Simulation summary

r2SCAN+rVV10 predicts that Tc$_2$O$_7$ (Pbca, orthorhombic) has a unit cell volume of 523.4 Å³ and a number of formula units Z of 4.